DFT results

At the r²SCAN level, SrNbO3 (R-3c) shows a mean Bader charge (Sr) of 1.63 e, a mean Bader charge (Nb) of 2.48 e and a mean Bader charge (O) of -1.37 e.